Calculated properties

Te-doped NiSi(100)/Si(111) interface (Te on Si site) (sheet concentration of 1.3×10¹⁴ atoms/cm²) was studied in DFT-HSE06 (remark: the contact is strongly strained; the reference site may not be converged; an idealized interface; the same calculation in r2SCAN failed its lab check), where its dopant segregation energy (interface minus Si bulk) equals -1.81 eV, its bulk-to-interface segregation energy ΔE_seg (NiSi bulk reference) equals -1.22 eV and its partitioning energy (bulk NiSi minus bulk Si) equals -0.59 eV.

Within DFT-r2SCAN, O impurity on the N site at the Pt(311)/GaN(10-10) interface (sheet concentration of 2.02×10¹⁴ atoms/cm²) (remark: the reference site may not be converged; a lone dopant may differ; an idealized interface; this method failed its lab check on Si and Ge) is found to have a bulk-to-interface segregation energy ΔE_seg (GaN bulk reference) of -1.72 eV.